First-principles data

According to hybrid DFT (HSE06), Li$_{2}$Fe$_{2}$Cl$_{7}$ [C2/m] has a maximum absolute site-projected moment within Fe spheres of 3.74 μB and a maximum absolute site-projected moment within Cl spheres of 0.14 μB.